First-principles data

We ran GGA-PBEsol on B2 PdAl (space group Pm-3m) and found that its unit cell volume (Z = 1) is 28.17 Å³ and its volume per atom is 14.08 Å³. We ran HSE on BiNiO(AsO4) (space group P-1, triclinic) and found that its unit cell volume (Z = 2) is 211.0 Å³.